DFT results

TaPo₂Cl₆ [P1̄, no. 2] / r2SCAN+rVV10 / V_zz(Ta) 9.88 ×10²¹ V/m² / η of the EFG at Ta 0.80 / absolute value of the nuclear quadrupole coupling constant of tantalum 758 MHz / highest Ta NQR frequency 151 MHz
GdRu₂B₂ [Fddd, no. 70] / r²SCAN / Gd-5d N(E_F) per eV per Gd atom 0.21 / Gd-4f N(E_F) per eV per Gd atom 0.020 / Ru-4d N(E_F) per eV per Ru atom 0.46 / B-2p N(E_F) per eV per B atom 0.12
tetragonal diplatinum silicide, applied [110]–[001] shear of +3.6% / HSE06 / softest optical mode frequency at q = 0 (negative if unstable) 140.0 cm⁻¹
Ca(111) on Si-ended CoSi(111) (FeSi structure) / r2SCAN+rVV10 (remark: this method failed its lab check) / work of interfacial separation per unit area 2.57 J/m^2 / adhesion work (no more than twice the surface energy of the metal) 1.12 J/m^2 / Young–Dupré contact angle 0 degrees
monoclinic InVO4 [C2/m], holes / r2SCAN + spin-orbit coupling / peak relaxation-time-normalized power factor at 300 K 7.6 ×10¹⁰ W/(m K² s) / peak relaxation-time-normalized power factor at 600 K 13 ×10¹⁰ W/(m K² s) / peak relaxation-time-normalized power factor at 900 K 16 ×10¹⁰ W/(m K² s)
Zr₄CoN₂ [Cmcm, no. 63] / r²SCAN / Zr–N nearest-neighbor distance 2.27 Å / Zr–Co nearest-neighbor distance 2.55 Å
Y₅Fe₂Te₂ [Cmcm, no. 63] / r2SCAN+rVV10 / shear modulus G 37.4 GPa / Young's modulus 93.6 GPa / Poisson's ratio 0.25 / volumetric mass density 5.91 g/cc / bulk modulus 62.4 GPa / A^U 0.15
Y₂CuAg [Amm2, no. 38] / r²SCAN / ρλ figure of merit along the worst transport axis 18.1 ×10⁻¹⁶ Ω m²
Mg₄Zr₅ [I4/mmm, no. 139] / r²SCAN / Zr-4d N(E_F) per eV per Zr atom 1.11
Ba₄Sr₄Mg [I4/m, no. 87] / r²SCAN / bulk elastic modulus 10 GPa
La₆PtSb₂ [P6̄2m, no. 189] / r2SCAN+rVV10 / La-5d N(E_F) per eV per La atom 0.80 / La-4f N(E_F) per eV per La atom 0.080 / Pt-5d N(E_F) per eV per Pt atom 0.098 / Sb-5s N(E_F) per eV per Sb atom 0.014 / Sb-5p N(E_F) per eV per Sb atom 0.12
Rb₃TeO₃F₃ [R3, no. 146] / r²SCAN / electron effective mass 0.72 m₀